When strontium iron tin oxide (Sr4FeSnO8) (P4/mmm, tetragonal) is calculated with r2SCAN+U, the iron 3d occupation number per atom is 5.6, the centroid of the occupied Fe 3d PDOS (EF = 0) is -6.24 eV, the tin 5s occupation number per atom is 0.6, the centroid of the occupied Sn 5s PDOS (EF = 0) is -7.52 eV, the tin 5p occupation number per atom is 0.9 and the centroid of the occupied Sn 5p PDOS (EF = 0) is -4.77 eV.
When Ta(110) (Im-3m) on Ge(100) (Fd-3m), lattice match 3 is calculated with r2SCAN+rVV10 with HSE06 band edges (remark: this method failed a lab check: a barrier's change between two metals on one substrate), the n-type barrier height is 0.579 eV and the p-type barrier height is 0.0923 eV. Measurements on Ta on Ge find a Schottky barrier for electrons of 0.552 eV (n-type, sputtered, no nitrogen).
When kappa-Zr9Mo4B is calculated with DFT-r2SCAN, the bulk modulus B is 136 GPa.
When sodium strontium tantalum oxide (NaSr3TaO6) (R-3c, rhombohedral) (for T = 600 K) is calculated with DFT-r2SCAN, the lattice thermal conductivity is 2.2 W m⁻¹ K⁻¹, the lattice thermal conductivity κ_pure of isotopically pure material is 2.2 W m⁻¹ K⁻¹, the lattice contribution to the thermal conductivity with 100 nm grains is 1.9 W m⁻¹ K⁻¹, the thermal diffusivity α (lattice only) is 0.83 mm²/s, the isochoric volumetric heat capacity is 2.70 MJ/(m³ K) and the anharmonic linewidth/frequency (heat-capacity-weighted, %) is 5.7.
We ran DFT-r2SCAN on Mg2RhPt intermetallic (P4/mmm, tetragonal) and found that its rhodium 4d occupation number per atom is 8.9, its centroid of the occupied Rh 4d PDOS (EF = 0) is -1.73 eV, its platinum 5d occupation number per atom is 9.4 and its centroid of the occupied Pt 5d PDOS (EF = 0) is -3.09 eV.
We ran DFT-HSE06 on N on O's site in BaNbSbO6 (P-31c) and found that its (0/-1) thermodynamic transition level above the valence band edge is 2.10 eV and its (0/-1) thermodynamic transition level below the conduction band edge is 2.10 eV.
When ML BiOI on an Au(111) electrode is calculated with r2SCAN+rVV10 with HSE06 band edges (remark: this method failed a lab check: a barrier's change between two contacts, against spectra), the p-type barrier height is 2.29 eV.
We ran r2SCAN+rVV10 on uranium hafnium selenide (UHf3Se8) (C2/m, monoclinic) and found that its volume per atom is 27.1 A^3/atom.
When MgGaAl intermetallic (P-6m2, hexagonal) is calculated with DFT-r2SCAN, the magnesium electric field gradient (Vzz) is -0.33 ×10²¹ V/m², the magnesium electric field gradient (EFG) asymmetry parameter is 0.00, the magnitude of the Mg quadrupole coupling constant is 1.61 MHz, the frequency of the uppermost Mg NQR line is 0.483 MHz, the gallium electric field gradient (Vzz) is 7.32 ×10²¹ V/m² and the gallium electric field gradient (EFG) asymmetry parameter is 0.00.
When yttrium gold fluoride (YAuF6) (P422, tetragonal) is calculated with DFT-r2SCAN, the calculated Eg^dir is 1.00 eV.
We ran PBE0 on F incorporated on the O sublattice adjacent to Si incorporated on the Hf sublattice in hafnium oxide (HfO2) (Pca2_1, orthorhombic) (remark: some electrons of F_O–Si_Hf(-2) may be the host's own; some electrons of F_O–Si_Hf(-3) may be the host's own) and found that its (-2/-3) thermodynamic transition level above the valence band edge is 6.02 eV.
When YLuNi2Sb2 (P-4m2) (1 + 1 superlattice) is calculated with PET-OMat-S (machine-learned potential), the isotropic shear modulus μ (Hill approximation) is 61.53 GPa, the isotropic Young's modulus in the Voigt–Reuss–Hill (VRH) scheme is 150.4 GPa, the Voigt-Reuss-Hill Poisson ratio ν_VRH is 0.222, the longitudinal sound speed in the polycrystalline material is 4.563 km/s, the polycrystalline shear wave velocity is 2.727 km/s and the Debye temperature derived from elastic moduli is 326.2 K.